First-principles data

| Crystal | Symmetry | Theory | Result |
|---|---|---|---|
| Sc3IrIn2Al3 | P-62m | DFT (r2SCAN) | imaginary part of the interband dielectric function at 0.5 eV 51; imaginary part of the interband dielectric function at 0.75 eV 32; imaginary part of the interband dielectric function at 1 eV 23; imaginary part of the interband dielectric function at 1.25 eV 20; imaginary part of the interband dielectric function at 1.5 eV 21; imaginary part of the interband dielectric function at 2 eV 20 |
| orthorhombic Ca3GaAlSi2 | Imm2 | DFT (r2SCAN) | imaginary part of the interband dielectric function at 3 eV 13; imaginary part of the interband dielectric function at 5 eV 6.7 |
| monoclinic Ca2CuSi2 | C2/m | DFT (r2SCAN) | imaginary part of the interband dielectric function at 0.5 eV 13; imaginary part of the interband dielectric function at 0.75 eV 8.6; imaginary part of the interband dielectric function at 1 eV 7.4; imaginary part of the interband dielectric function at 1.25 eV 10; imaginary part of the interband dielectric function at 1.5 eV 13; imaginary part of the interband dielectric function at 2 eV 13 |
| tetragonal Mn3P | I-4 | DFT (r2SCAN) | imaginary part of the interband dielectric function at 0.5 eV 66; imaginary part of the interband dielectric function at 0.75 eV 43; imaginary part of the interband dielectric function at 1 eV 33; imaginary part of the interband dielectric function at 1.25 eV 30; imaginary part of the interband dielectric function at 1.5 eV 26; imaginary part of the interband dielectric function at 2 eV 20 |
| CaPdSi2 | Immm | DFT (r2SCAN) | imaginary part of the interband dielectric function at 0.5 eV 41; imaginary part of the interband dielectric function at 0.75 eV 34; imaginary part of the interband dielectric function at 1 eV 33; imaginary part of the interband dielectric function at 1.25 eV 28; imaginary part of the interband dielectric function at 1.5 eV 20; imaginary part of the interband dielectric function at 2 eV 17 |
| monoclinic AgIn | P21/m | DFT (r2SCAN) | imaginary part of the interband dielectric function at 3 eV 6.5; imaginary part of the interband dielectric function at 5 eV 2.3 |
| tetragonal Sr2Rh4InGe3 | P-4m2 | DFT (r2SCAN) | imaginary part of the interband dielectric function at 0.5 eV 71; imaginary part of the interband dielectric function at 0.75 eV 51; imaginary part of the interband dielectric function at 1 eV 37; imaginary part of the interband dielectric function at 1.25 eV 27; imaginary part of the interband dielectric function at 1.5 eV 24; imaginary part of the interband dielectric function at 2 eV 14 |
| trigonal Mn2ScO6 | P-31m | r²SCAN+U | imaginary part of the interband dielectric function at 3 eV 2.6; imaginary part of the interband dielectric function at 5 eV 8.8 |
| Zr2NbGa | P4/mmm | DFT (r2SCAN) | imaginary part of the interband dielectric function at 0.5 eV 70; imaginary part of the interband dielectric function at 0.75 eV 46; imaginary part of the interband dielectric function at 1 eV 41; imaginary part of the interband dielectric function at 1.25 eV 34; imaginary part of the interband dielectric function at 1.5 eV 33; imaginary part of the interband dielectric function at 2 eV 23 |
| orthorhombic Y5MgRh6 | Immm | DFT (r2SCAN) | imaginary part of the interband dielectric function at 3 eV 8.9; imaginary part of the interband dielectric function at 5 eV 11 |
| tetragonal Au2AgGa | P4/mmm | DFT (r2SCAN) | imaginary part of the interband dielectric function at 3 eV 7.6; imaginary part of the interband dielectric function at 5 eV 4.6 |
| tetragonal CaYCuZn | P4mm | DFT (r2SCAN) | imaginary part of the interband dielectric function at 3 eV 9.3; imaginary part of the interband dielectric function at 5 eV 5.0 |
| hexagonal SrIrGe | P63/mmc | DFT (r2SCAN) | imaginary part of the interband dielectric function at 0.5 eV 36; imaginary part of the interband dielectric function at 0.75 eV 12; imaginary part of the interband dielectric function at 1 eV 7.2; imaginary part of the interband dielectric function at 1.25 eV 3.5; imaginary part of the interband dielectric function at 1.5 eV 8.7; imaginary part of the interband dielectric function at 2 eV 14 |
| monoclinic MgIn6Bi | C2/m | DFT (r2SCAN) | imaginary part of the interband dielectric function at 3 eV 7.3; imaginary part of the interband dielectric function at 5 eV 2.3 |
| Pd2SbTe | P-6m2 | DFT (r2SCAN) | imaginary part of the interband dielectric function at 3 eV 7.2; imaginary part of the interband dielectric function at 5 eV 7.9 |
| tetragonal CaGaSn2 | P4/mmm | DFT (r2SCAN) | imaginary part of the interband dielectric function at 0.5 eV 125; imaginary part of the interband dielectric function at 0.75 eV 49; imaginary part of the interband dielectric function at 1 eV 40; imaginary part of the interband dielectric function at 1.25 eV 38; imaginary part of the interband dielectric function at 1.5 eV 35; imaginary part of the interband dielectric function at 2 eV 24 |
| Sr2CaAl2Sb4 | C2/m | r²SCAN+rVV10 | imaginary part of the interband dielectric function at 0.5 eV 1.4; imaginary part of the interband dielectric function at 0.75 eV 1.2; imaginary part of the interband dielectric function at 1 eV 1.2; imaginary part of the interband dielectric function at 1.25 eV 2.3; imaginary part of the interband dielectric function at 1.5 eV 6.3; imaginary part of the interband dielectric function at 2 eV 8.8 |
| orthorhombic Y3Pd5Si | Imma | DFT (r2SCAN) | imaginary part of the interband dielectric function at 0.5 eV 80; imaginary part of the interband dielectric function at 0.75 eV 51; imaginary part of the interband dielectric function at 1 eV 31; imaginary part of the interband dielectric function at 1.25 eV 24; imaginary part of the interband dielectric function at 1.5 eV 20; imaginary part of the interband dielectric function at 2 eV 15 |
| hexagonal YIr6Ge4 | P-6m2 | DFT (r2SCAN) | imaginary part of the interband dielectric function at 0.5 eV 34; imaginary part of the interband dielectric function at 0.75 eV 32; imaginary part of the interband dielectric function at 1 eV 28; imaginary part of the interband dielectric function at 1.25 eV 26; imaginary part of the interband dielectric function at 1.5 eV 22; imaginary part of the interband dielectric function at 2 eV 19 |
| hexagonal Hf2ZrB6 | P6/mmm | DFT (r2SCAN) | imaginary part of the interband dielectric function at 3 eV 14; imaginary part of the interband dielectric function at 5 eV 8.1 |
| monoclinic Ti2Ta3Si4 | P21/c | DFT (r2SCAN) | imaginary part of the interband dielectric function at 3 eV 14; imaginary part of the interband dielectric function at 5 eV 11 |
| SrCaPdAg | Amm2 | DFT (r2SCAN) | imaginary part of the interband dielectric function at 0.5 eV 26; imaginary part of the interband dielectric function at 0.75 eV 19; imaginary part of the interband dielectric function at 1 eV 16; imaginary part of the interband dielectric function at 1.25 eV 19; imaginary part of the interband dielectric function at 1.5 eV 19; imaginary part of the interband dielectric function at 2 eV 12 |
| Sr4La2Sb3O2 | I4/mmm | r²SCAN+rVV10 | imaginary part of the interband dielectric function at 0.5 eV 3.6; imaginary part of the interband dielectric function at 0.75 eV 1.5; imaginary part of the interband dielectric function at 1 eV 0.45; imaginary part of the interband dielectric function at 1.25 eV 1.1; imaginary part of the interband dielectric function at 1.5 eV 1.2; imaginary part of the interband dielectric function at 2 eV 3.0 |
| monoclinic Ba2AgZn6Ga | C2/m | DFT (r2SCAN) | imaginary part of the interband dielectric function at 0.5 eV 82; imaginary part of the interband dielectric function at 0.75 eV 59; imaginary part of the interband dielectric function at 1 eV 40; imaginary part of the interband dielectric function at 1.25 eV 30; imaginary part of the interband dielectric function at 1.5 eV 22; imaginary part of the interband dielectric function at 2 eV 16 |